formula; space group; theory; volume of the conventional unit cell (16 atoms) [Å³]
orthorhombic Cs₂TlPO₄; Imm2; PBEsol; 334.1